First-principles data

- U2O5 in C2/c: r²SCAN+U ΔE_hull 0.0 meV atom⁻¹, density 8.19 g cm⁻³ [measured: U2O5 (orthorhombic, Pnma): density 8.35 g/cm³ (single crystal, X-ray density, X-ray diffraction)]
- C14H14N2O5 in P-1: r²SCAN+rVV10 ΔE_hull 197 meV atom⁻¹, E_coh 5.03 eV atom⁻¹, density 1.54 g cm⁻³
- Rb4HgS3 in Cc: r²SCAN+rVV10 ΔE_hull 52 meV atom⁻¹, E_coh 2.72 eV atom⁻¹, density 3.95 g cm⁻³, formation energy E_f calculated with spin–orbit coupling (SOC) -1.062 eV atom⁻¹
- FeHfTaO6 in P4_2nm: r²SCAN+U ΔE_hull 32 meV atom⁻¹, density 8.11 g cm⁻³, formation energy E_f calculated with spin–orbit coupling (SOC) -2.993 eV atom⁻¹
- SnSeS in C2/m: r²SCAN+rVV10 ΔE_hull 9 meV atom⁻¹, E_coh 3.56 eV atom⁻¹, density 5.07 g cm⁻³, formation energy E_f calculated with spin–orbit coupling (SOC) -0.469 eV atom⁻¹
- Tl2HgI8 in C2/m: r²SCAN+rVV10 ΔE_hull 87 meV atom⁻¹, E_coh 1.83 eV atom⁻¹, density 5.87 g cm⁻³, formation energy E_f calculated with spin–orbit coupling (SOC) -0.279 eV atom⁻¹
- Rb3BiPu2O9 in C2: r²SCAN+U ΔE_hull 24 meV atom⁻¹, density 7.15 g cm⁻³
- (C4H4N2)(C2I2F4) in P-1: r²SCAN+rVV10 ΔE_hull 342 meV atom⁻¹, E_coh 4.40 eV atom⁻¹, density 2.84 g cm⁻³, formation energy E_f calculated with spin–orbit coupling (SOC) -0.423 eV atom⁻¹
- K2CaCu6O2(AsO4)4 in C2: r2SCAN meta-GGA ΔE_hull 6 meV atom⁻¹, E_coh 4.30 eV atom⁻¹, density 4.30 g cm⁻³
- C26H24Cd2N6O14 in P-1: r²SCAN+rVV10 ΔE_hull 271 meV atom⁻¹, E_coh 4.93 eV atom⁻¹, density 1.92 g cm⁻³
- Bi2FeTiO6 in P2_1/c: r²SCAN+U ΔE_hull 49 meV atom⁻¹, density 8.31 g cm⁻³, formation energy E_f calculated with spin–orbit coupling (SOC) -1.861 eV atom⁻¹
- TlH2PO3Se in Cm: r2SCAN meta-GGA ΔE_hull 12 meV atom⁻¹, E_coh 3.97 eV atom⁻¹, density 4.79 g cm⁻³, formation energy E_f calculated with spin–orbit coupling (SOC) -1.297 eV atom⁻¹
- BaFe2O4 in Cmc2_1: r²SCAN+U ΔE_hull 0.0 meV atom⁻¹, density 4.77 g cm⁻³ [measured: density 4.806 g/cm³ (orthorhombic, X-ray density, XRD Rietveld refinement)]
- LaPdBi in F-43m: r²SCAN+rVV10 ΔE_hull 0.0 meV atom⁻¹, E_coh 4.83 eV atom⁻¹, density 9.23 g cm⁻³, formation energy E_f calculated with spin–orbit coupling (SOC) -1.068 eV atom⁻¹
- KIBr6 in P1: r²SCAN+rVV10 ΔE_hull 28 meV atom⁻¹, E_coh 1.92 eV atom⁻¹, density 3.84 g cm⁻³, formation energy E_f calculated with spin–orbit coupling (SOC) -0.511 eV atom⁻¹
- CsLiHgS2 in Cmme: r²SCAN+rVV10 ΔE_hull 0.0 meV atom⁻¹, E_coh 2.93 eV atom⁻¹, density 4.99 g cm⁻³, formation energy E_f calculated with spin–orbit coupling (SOC) -1.081 eV atom⁻¹
- C24H32Br2N4O6 in P-1: r²SCAN+rVV10 ΔE_hull 177 meV atom⁻¹, E_coh 4.68 eV atom⁻¹, density 1.69 g cm⁻³
- C18H15NO5 in Cc: r²SCAN+rVV10 ΔE_hull 234 meV atom⁻¹, E_coh 5.18 eV atom⁻¹, density 1.44 g cm⁻³
- LiBiOS in Pca21: r²SCAN+rVV10 ΔE_hull 55 meV atom⁻¹, E_coh 3.76 eV atom⁻¹, density 5.92 g cm⁻³, formation energy E_f calculated with spin–orbit coupling (SOC) -1.154 eV atom⁻¹
- Nd3Co11B4 in P6/mmm: r2SCAN meta-GGA ΔE_hull 73 meV atom⁻¹, density 8.48 g cm⁻³, M_tot (excl. 4f) 9.93 μB per formula unit
- Sr3SnTe4 in P4/mmm: r²SCAN+rVV10 ΔE_hull 24 meV atom⁻¹, E_coh 3.99 eV atom⁻¹, density 5.16 g cm⁻³, formation energy E_f calculated with spin–orbit coupling (SOC) -1.567 eV atom⁻¹
- C7H3Li2NO4 in C2/c: r²SCAN+rVV10 ΔE_hull 186 meV atom⁻¹, E_coh 5.50 eV atom⁻¹, density 1.69 g cm⁻³
- Rb2UBr5F in Cm: r²SCAN+U ΔE_hull 30 meV atom⁻¹, density 4.22 g cm⁻³
- BaBiO(AsO4) in P-1: r2SCAN meta-GGA ΔE_hull 2 meV atom⁻¹, E_coh 4.68 eV atom⁻¹, density 6.02 g cm⁻³, formation energy E_f calculated with spin–orbit coupling (SOC) -1.946 eV atom⁻¹
- Mg2Ga2S5 in P-3m1: r²SCAN+rVV10 ΔE_hull 8 meV atom⁻¹, E_coh 4.00 eV atom⁻¹, density 3.22 g cm⁻³
- LaYH2I4 in P-6m2: r²SCAN+rVV10 ΔE_hull 13 meV atom⁻¹, E_coh 3.82 eV atom⁻¹, density 5.42 g cm⁻³, formation energy E_f calculated with spin–orbit coupling (SOC) -1.430 eV atom⁻¹
- Ba6As3N in R-3: r²SCAN+rVV10 ΔE_hull 90 meV atom⁻¹, E_coh 3.85 eV atom⁻¹, density 4.65 g cm⁻³
- NaPbMnBr5 in C2/c: r²SCAN+U+rVV10 ΔE_hull 93 meV atom⁻¹, density 4.20 g cm⁻³, formation energy E_f calculated with spin–orbit coupling (SOC) -1.188 eV atom⁻¹
- LiTlPaSe3 in P2_1/m: r²SCAN+rVV10 ΔE_hull 38 meV atom⁻¹, E_coh 4.43 eV atom⁻¹, density 6.62 g cm⁻³, formation energy E_f calculated with spin–orbit coupling (SOC) -1.242 eV atom⁻¹
- Pb5CdBr12 in C2/m: r²SCAN+rVV10 ΔE_hull 39 meV atom⁻¹, E_coh 2.94 eV atom⁻¹, density 5.71 g cm⁻³, formation energy E_f calculated with spin–orbit coupling (SOC) -0.936 eV atom⁻¹
- Tl2AcScTe4 in P2/m: r²SCAN+rVV10 ΔE_hull 57 meV atom⁻¹, E_coh 4.00 eV atom⁻¹, density 6.96 g cm⁻³, formation energy E_f calculated with spin–orbit coupling (SOC) -1.119 eV atom⁻¹
- C14H18CdO12S2 in P-1: r²SCAN+rVV10 ΔE_hull 162 meV atom⁻¹, E_coh 4.69 eV atom⁻¹, density 2.11 g cm⁻³